First-principles data

[HSE] NaMnCl3 (R-3): theoretical VBM–CBM gap = 5.37 eV